DFT results

In experiments on Bi2Fe4O9 (Pbam), the band gap is 2.1 eV (approximate value). We ran PBEsol+DMFT at 600 K, paramagnetic on Bi2Fe4O9 (Pbam) and found that its largest unscreened (instantaneous) local moment along one axis within DMFT is 4.74 μB, its maximum persistent local magnetic moment along one axis in the paramagnetic state (DMFT) is 4.71 μB and its theoretical energy gap of the paramagnetic state from dynamical mean-field theory is 2.84 eV.